BeWN2 [R3m], temperature: 300
functional: r2SCAN
r2SCAN BTE lattice thermal conductivity along c at room temperature: 37.41 W/(m K)

Be2SeS [P-4m2], temperature: 300
functional: r2SCAN
r2SCAN BTE lattice thermal conductivity along c at room temperature: 62.06 W/(m K)